Simulation summary

With r2SCAN+rVV10, we obtain for tin(II) bromide iodide (space group Pnma) a volume of the conventional unit cell (Z = 4) of 410.0 Å³ and a volume per atom of 34.17 Å³.

Calculations on InGeAsS (space group P3m1) with LDA yield a volume of the conventional unit cell of 93.84 Å³ and a number of formula units Z of 1.